Calculations on Ba₂TeCl₃ (space group I4/mmm) with DFT-PBE yield a volume of the unit cell (Z = 4) of 855.1 Å³.
With rev-vdW-DF2, we obtain for Bi₃Sb₅O₄S₈ (space group Imm2) a unit-cell volume (40 atoms) of 830.1 Å³ and a volume per atom of 20.75 Å³.
With DFT-r2SCAN, we obtain for CuY₂O₄ (space group I4/mmm) a unit cell volume (14 atoms) of 171.9 Å³.
With DFT-r2SCAN, we obtain for RuNi₅Sc₆ (space group Cmmm) a cell volume V of 377.0 Å³ and a number of atoms in the cell of 24.
With DFT-PBEsol, we obtain for tetragonal TlSe (space group I4/mcm) a unit cell volume of 440.2 Å³ and a number of atoms in the cell of 16.
Calculations on Hg₃Tl₂Se₃S (space group P1̄) with HSE06+D3 yield a volume of the conventional unit cell of 469.8 Å³ and a number of atoms in the cell of 18.
With DFT-r2SCAN, we obtain for TaScB₄ (space group P6/mmm) a unit cell volume (6 atoms) of 56.58 Å³.
With DFT-PBE, we obtain for Ti₂TaC₂Si (space group P6̄m2) a volume of the unit cell of 147.9 Å³, a number of atoms in the cell of 12 and a volume per atom of 12.33 Å³.
Calculations on Sc₂La₂Ge₂O (space group I4/mmm) with r2SCAN+rVV10 yield a unit cell volume of 303.1 Å³ and a number of formula units Z of 2.
Calculations on MnLaO₃ (space group R3̄) with MACE-MPA-0 (machine-learned potential) (remark: not the ground state) yield a conventional cell volume (hexagonal axes) of 377.3 Å³ and a number of atoms in the cell of 30.
With MACE-MPA-0 (machine-learned potential), we obtain for Y₄SeS₂ (space group R3̄m) a unit-cell volume (hexagonal axes) of 510.3 Å³ and a number of atoms in the cell of 21.
With PET-MAD-S 1.6 (machine-learned potential), we obtain for CuMg₂ (space group Fddd) a cell volume (Z = 16) of 851.6 Å³.
Calculations on Ir3AgZn2Al2 (space group P4/mmm) with DFT-r2SCAN yield a unit cell volume of 112.0 Å³ and a number of atoms in the cell of 8.
With r2SCAN+rVV10, we obtain for P₂O₅ (space group P321) a volume of the unit cell (Z = 1) of 86.59 Å³.
With r2SCAN+D3(BJ), we obtain for BSe (space group P-3m1) a conventional cell volume of 65.51 Å³, a number of formula units Z of 2 and a volume per atom of 16.38 Å³.
With DFT-r2SCAN, we obtain for Ba6ZnSn3Nb2O18 (space group I4/mmm) a unit cell volume (60 atoms) of 840.6 Å³ and a volume per atom of 14.01 Å³.
Calculations on Hf4TeSe3 (space group I4mm) with r2SCAN+D3(BJ) yield a cell volume of 337.5 Å³, a number of atoms in the cell of 16 and a volume per atom of 21.09 Å³.
Calculations on In₅CuSe₈ (space group P4̄2m) with DFT-PBEsol yield a conventional cell volume (Z = 1) of 378.2 Å³.
With r2SCAN+rVV10, we obtain for Nb₄H₃Se₂S₆ (space group P6̄m2) a cell volume V (Z = 1) of 249.0 Å³.
With vdW-DF-C09, we obtain for ordered Rb₃Au₂Br₀.₅Cl₀.₅ (space group I4/mmm) a unit cell volume of 753.1 Å³ and a number of atoms in the cell of 24.
Calculations on AlGaI₂Cl₂ (space group Fmm2) with DFT-r2SCAN yield a conventional cell volume of 877.0 Å³ and a number of formula units Z of 4.
With DFT-r2SCAN, we obtain for W₂AlLiN₄ (space group P3̄m1) a unit-cell volume of 74.08 Å³ and a number of formula units Z of 1.
Calculations on Ag₂LiF₆ (space group C2/c) with DFT-r2SCAN yield a unit cell volume (Z = 4) of 460.8 Å³ and a volume per atom of 12.80 Å³.
With EAM (force field), we obtain for Cu₆Au₂Ag₇ (space group R3) a unit cell volume (hexagonal axes) of 749.7 Å³ and a number of atoms in the cell of 45.